Simulation summary

With r2SCAN+rVV10, we obtain for a-Ga-In-O (cation ratio Ga:In = 95:5) (remark: a learned potential made the glass) a Born effective charge averaged over Ga atoms of 2.96 e, a Born effective charge averaged over In atoms of 3.24 e and a Born effective charge averaged over O atoms of -1.98 e.